Simulation summary

r2SCAN meta-GGA predicts that monoclinic FeNi3 (C2/m, No. 12) has an elastic constant C44 of 112 GPa, an elastic constant C55 of 101 GPa, an elastic constant C66 of 56.7 GPa, an elastic constant C15 of 14.7 GPa, an elastic constant C25 of 33.3 GPa and an elastic constant C35 of -46.6 GPa.
GGA-PBEsol predicts that neutral antisite Pd on the Pt sublattice (site 1 of 2) in tetragonal Ti5Pt4Pd (P4/mmm, No. 123) (40-site supercell) has a N(E) within ~0.4 eV of EF of 1.006 states/eV per atom.
r2SCAN meta-GGA predicts that cubic ZrMoFe4 (F-43m, No. 216) has a Zr 4d contribution to N(EF) in states per eV per Zr atom of 0.58, a Mo 4d contribution to N(EF) in states per eV per Mo atom of 1.63 and a Fe 3d contribution to N(EF) in states per eV per Fe atom of 0.50.
DFT-LDA gives cubic xenon (Xe) (Fm-3m, No. 225) an average volume per atom of 49.3 Å3/atom.